Calculated properties

When LaFeNiSi2 (I-4m2) is calculated with r²SCAN, the energy above hull (E_hull) is 34 meV atom⁻¹, the cohesion energy is 5.15 eV/atom, the DOS(EF) is 0.77 per eV per atom, the unrenormalised electronic heat capacity coefficient is 9.10 mJ/(mol K²) and the volumetric mass density is 6.17 g/cc.